Computed values

formula  space group  theory  result
NaKNiF<sub>4</sub>  I4mm  MACE-MPA-0 (machine-learned potential)  unit cell volume (14 atoms) 206.7 Å³
LuZrSbO6  P312  r²SCAN+D3(BJ)  unit cell volume (Z = 1) 115.4 Å³
PtNi<sub>2</sub>Ge<sub>4</sub>  R-3m  LDA  unit cell volume (hexagonal axes) 309.6 Å³; number of formula units Z 3; volume per atom 14.74 Å³
LiAsTe<sub>2</sub>  P3m1  r²SCAN  unit cell volume 112.8 Å³; number of atoms in the cell 4
Ta<sub>6</sub>CrMo<sub>5</sub>  Immm  MACE-MPA-0 (machine-learned potential)  unit cell volume (Z = 2) 398.7 Å³
grossite (CA2)  -  vdW-DF2  conventional cell volume (Z = 4) 627.8 Å³
Ti2Ta2VN5  I4mm  PBEsol  cell volume V 194.4 Å³; number of formula units Z 2
HfPtS2Te2  Pm  rev-vdW-DF2  volume of the unit cell (6 atoms) 144.1 Å³
Pb<sub>2</sub>BiNbO<sub>6</sub>  P4/mmm  r²SCAN  conventional cell volume (10 atoms) 151.9 Å³
BaIn<sub>2</sub>P<sub>2</sub>  R-3m  r²SCAN+rVV10  unit cell volume (hexagonal axes) 416.2 Å³; number of atoms in the cell 15; volume per atom 27.75 Å³
Be<sub>2</sub>TeSe  I-42d  r²SCAN+rVV10  cell volume V 313.8 Å³; number of formula units Z 4
Mg<sub>4</sub>Nb<sub>2</sub>O<sub>9</sub>  P-3c1  r²SCAN  cell volume 322.8 Å³; number of atoms in the cell 30; volume per atom 10.76 Å³